Computed values

When Au5Zn6 (Immm) is calculated with r²SCAN, the L* is 88, the a* coordinate in CIELAB color space is 1, the CIELAB b* (+ yellow, − blue) is 8 and the CIELAB chroma C* is 8.
When YAgSn (P63mc) is calculated with r²SCAN, the L* is 79, the a* coordinate in CIELAB color space is 0.00, the CIELAB b* (+ yellow, − blue) is 8 and the CIELAB chroma C* is 8.
We ran r²SCAN on Ga12Al6Sn (R-3m) and found that its L* is 94, its a* coordinate in CIELAB color space is 0.00, its CIELAB b* (+ yellow, − blue) is 0.00 and its CIELAB chroma C* is 0.00.
When GaIn₅Zn (C2/c) is calculated with r²SCAN, the L* is 96, the a* coordinate in CIELAB color space is 0.00, the CIELAB b* (+ yellow, − blue) is 0.00 and the CIELAB chroma C* is 0.00.
We ran r²SCAN on Ga₄InRh₅ (P4/mmm) and found that its L* is 74, its a* coordinate in CIELAB color space is -1, its CIELAB b* (+ yellow, − blue) is 1 and its CIELAB chroma C* is 2.
We ran r²SCAN+rVV10 on InRhBa₂N (P4/mmm) and found that its L* is 77, its a* coordinate in CIELAB color space is 1, its CIELAB b* (+ yellow, − blue) is 4 and its CIELAB chroma C* is 4.
When Pd₄CaP₂ (Cmmm) is calculated with r²SCAN, the L* is 78, the a* coordinate in CIELAB color space is 1, the CIELAB b* (+ yellow, − blue) is 6 and the CIELAB chroma C* is 6.
We ran r²SCAN on CuRu₂Sc₄ (R-3m) and found that its L* is 79, its a* coordinate in CIELAB color space is 2, its CIELAB b* (+ yellow, − blue) is 6 and its CIELAB chroma C* is 6.
We ran r²SCAN on CuNiLa (Pmma) and found that its L* is 80, its a* coordinate in CIELAB color space is 2, its CIELAB b* (+ yellow, − blue) is 3 and its CIELAB chroma C* is 3.
We ran r²SCAN on OsNiNpU (F-43m) and found that its L* is 84, its a* coordinate in CIELAB color space is 1, its CIELAB b* (+ yellow, − blue) is 3 and its CIELAB chroma C* is 3.
When Ga₃Pd₂Mg₄ (C2/m) is calculated with r²SCAN, the L* is 85, the a* coordinate in CIELAB color space is 1, the CIELAB b* (+ yellow, − blue) is 6 and the CIELAB chroma C* is 6.
We ran r²SCAN on Ta5Rh (Cmmm) and found that its L* is 82, its a* coordinate in CIELAB color space is -1, its CIELAB b* (+ yellow, − blue) is 4 and its CIELAB chroma C* is 4.
We ran r²SCAN on Ti4RuAg (P4/mmm) and found that its L* is 81, its a* coordinate in CIELAB color space is -1, its CIELAB b* (+ yellow, − blue) is 3 and its CIELAB chroma C* is 3.
When HgRbSb (P6₃/mmc) is calculated with r²SCAN+rVV10, the L* is 69, the a* coordinate in CIELAB color space is -3, the CIELAB b* (+ yellow, − blue) is -4 and the CIELAB chroma C* is 5.
We ran r²SCAN on CoSc₃C₄ (Immm) and found that its L* is 72, its a* coordinate in CIELAB color space is 1, its CIELAB b* (+ yellow, − blue) is 3 and its CIELAB chroma C* is 3.
When AuNb (Cmme) is calculated with r²SCAN, the L* is 80, the a* coordinate in CIELAB color space is 2, the CIELAB b* (+ yellow, − blue) is -1 and the CIELAB chroma C* is 3.
When RuTaP (Pnma) is calculated with r²SCAN, the L* is 79, the a* coordinate in CIELAB color space is 1, the CIELAB b* (+ yellow, − blue) is 1 and the CIELAB chroma C* is 2.
When Pt₂RhCa₂ (Immm) is calculated with r²SCAN, the L* is 76, the a* coordinate in CIELAB color space is 1, the CIELAB b* (+ yellow, − blue) is -1 and the CIELAB chroma C* is 2.
We ran r²SCAN on discandium carbide (Sc₂C) (R-3m) and found that its L* is 66, its a* coordinate in CIELAB color space is 2, its CIELAB b* (+ yellow, − blue) is 10 and its CIELAB chroma C* is 11.
When Ni₂ScSb₂ (P4/nmm) is calculated with r²SCAN, the L* is 76, the a* coordinate in CIELAB color space is -1, the CIELAB b* (+ yellow, − blue) is 6 and the CIELAB chroma C* is 7.
When AlMg₂Ca₈ (Imm2) is calculated with r²SCAN, the L* is 84, the a* coordinate in CIELAB color space is 0.00, the CIELAB b* (+ yellow, − blue) is 1 and the CIELAB chroma C* is 1.
When CrMnB4 (Immm) is calculated with r²SCAN, the L* is 74, the a* coordinate in CIELAB color space is 2, the CIELAB b* (+ yellow, − blue) is -2 and the CIELAB chroma C* is 3.
When In₈Zn₃Mg₃ (Immm) is calculated with r²SCAN, the L* is 93, the a* coordinate in CIELAB color space is -1, the CIELAB b* (+ yellow, − blue) is -2 and the CIELAB chroma C* is 2.
When Ga₁₂Ir₆Ca (R-3m) is calculated with r²SCAN, the L* is 74, the a* coordinate in CIELAB color space is 1, the CIELAB b* (+ yellow, − blue) is 0.00 and the CIELAB chroma C* is 1.
We ran r²SCAN on In₅Ba₂Ge₃ (P-4m2) and found that its L* is 83, its a* coordinate in CIELAB color space is 0.00, its CIELAB b* (+ yellow, − blue) is 0.00 and its CIELAB chroma C* is 0.00.
We ran r²SCAN on Zr5ZnSn3 (P63/mcm) and found that its L* is 75, its a* coordinate in CIELAB color space is 0.00, its CIELAB b* (+ yellow, − blue) is 3 and its CIELAB chroma C* is 3.
When Au₄MgBa₂Sb₃ (P-4m2) is calculated with r²SCAN+rVV10, the L* is 77, the a* coordinate in CIELAB color space is -1, the CIELAB b* (+ yellow, − blue) is 2 and the CIELAB chroma C* is 3.
When W₄Nb₂Si₅ (Ibam) is calculated with r²SCAN, the L* is 76, the a* coordinate in CIELAB color space is 0.00, the CIELAB b* (+ yellow, − blue) is 4 and the CIELAB chroma C* is 4.
We ran r²SCAN on SnPd₃Ca₃ (Cmcm) and found that its L* is 76, its a* coordinate in CIELAB color space is 6, its CIELAB b* (+ yellow, − blue) is 2 and its CIELAB chroma C* is 6.
We ran r²SCAN on Ni₂Y₂Si₂C (C2/m) and found that its L* is 71, its a* coordinate in CIELAB color space is 1, its CIELAB b* (+ yellow, − blue) is 2 and its CIELAB chroma C* is 2.
We ran r²SCAN on PbPdPr (P-62m) and found that its L* is 75, its a* coordinate in CIELAB color space is 5, its CIELAB b* (+ yellow, − blue) is -5 and its CIELAB chroma C* is 7.